Calculated properties

Crystal  Space group  Functional  Mean density of states in a window of roughly ±0.2 eV centred on E_F [states/eV per atom]
NiRu2Y3  P4/mmm, no. 123  r2SCAN+rVV10  0.366